Calculated properties

1. Ni₃Co₂ [No. 166]: DFT (r2SCAN) Bader partial charge averaged over Co sites 0.11 e, Bader partial charge averaged over Ni sites -0.07 e
2. Co4Pd3 [I4/mmm]: DFT-PBEsol room-temperature resistivity 4 μΩ·cm
3. Os₄Sr₁₁O₂₄ [No. 88]: DFT (r2SCAN) formation energy -2.4 eV per atom
4. ZnAuPtMg [No. 216]: DFT (r2SCAN) position of the reflectivity dip 500 nm, reflectance R(λ_dip) 52 %
5. Np₃Tl₄NaS₈ [No. 166]: r2SCAN+rVV10 magnetization M 0.6 μB/atom
6. elpasolite AlLiNa₂H₆: r2SCAN + spin-orbit coupling band gap E_g including spin-orbit coupling (r2SCAN) 3.37 eV
7. delafossite CuInO₂: PET-OMat-S (machine-learned potential) Tr(κ_L)/3 at 300 K 19.24 W m⁻¹ K⁻¹, κ_lat ⊥ c at 300 K 14.71 W m⁻¹ K⁻¹, lattice thermal conductivity parallel to c (300 K) 28.32 W m⁻¹ K⁻¹, orientation-averaged phonon thermal conductivity at 300 K for isotopically pure material 19.58 W m⁻¹ K⁻¹
8. InRh₂Ca₂ [No. 71]: DFT (r2SCAN) bulk modulus B_0 78 GPa
9. GaAu₅Ca₆ [No. 71]: DFT (r2SCAN) reflectance at 450 nm 31 %, reflectance at 550 nm 61 %, reflectance at 633 nm 78 %, reflectance at 650 nm 80 %
10. P63mc CdBr2(0001) [4H polytype] on R-3m RbHoSe2(0001): r2SCAN+rVV10 work of separation per unit area 0.253 J/m^2, minimum atom–atom distance between film and substrate 3.59 Å, interface dipole (ID) 2.53 eV
11. half-Heusler RhScTe: hybrid DFT (HSE06) calculated smallest valence-to-conduction band separation at the same k-point 0.99 eV, calculated energy gap including spin-orbit interaction 0.91 eV, calculated smallest same-k valence-to-conduction gap with SOC 0.91 eV
12. GaCoFeGe [No. 129], m/n superlattice, m = 1, n = 1: DFT-PBEsol cell volume per atom 12 Å³/atom
13. ordered BaAu₂In₀.₅Ga₁.₅ [No. 115]: DFT (r2SCAN) Ba 5d PDOS at E_F (states/eV/Ba atom) 0.71, Au 5d PDOS at E_F (states/eV/Au atom) 0.10, In 5s PDOS at E_F (states/eV/In atom) 0.046, In 5p PDOS at E_F (states/eV/In atom) 0.59, Ga 4s PDOS at E_F (states/eV/Ga atom) 0.058, Ga 4p PDOS at E_F (states/eV/Ga atom) 0.79
14. WLaRaKO₆ [No. 216]: DFT (r2SCAN) cell volume per atom 16 Å³/atom
15. Cs₃SO₄Cl [No. 215]: DFT-PBEsol (remark: doubtful) direction-averaged hole mass m_h (harmonic mean) 4.746 m_0
16. Ga₅MgO₈ [No. 216]: DFT (r2SCAN) calculated band-gap energy 0.0 eV
17. Pb3SnSSe3 [Cm], (010) surface, 10.6 Å film: HSE12+SOC surface electron affinity 3.9 eV
18. ordered Hg₀.₅Zn₀.₅Se [No. 122], 300 K: r2SCAN+rVV10 frequency at which the normalised accumulated lattice thermal conductivity for 100 nm crystallites reaches 50% 46 1/cm, frequency at which the normalised accumulated lattice thermal conductivity for 100 nm crystallites reaches 90% 112 1/cm
19. Ir₂Si/SiGe(110) interface: r2SCAN with HSE06 band edges n-type Schottky barrier height 0.818 eV, p-type Schottky barrier height 0.217 eV
20. FrKHfO3 [Cmcm]: DFT (r2SCAN) cell volume per atom 20 Å³/atom
21. OsPuB₄ [No. 55]: DFT (r2SCAN) elastic stiffness C44 195 GPa, elastic stiffness C55 215 GPa, elastic stiffness C66 219 GPa
22. HfSSe [No. 156], +2% equibiaxial strain in (0001), other strain components zero: PET-OMAD-S+D3(BJ) (machine-learned potential) lowest zone-centre optic mode frequency (negative when imaginary) 18.88 1/cm
23. InKO₂ [No. 194], ε_biax = -1% in the (112̄0) plane: N12 static dielectric constant 10
24. UNi₂K₂S₄ [No. 12]: hybrid DFT (HSE06) calculated smallest valence-to-conduction band separation at the same k-point 1.79 eV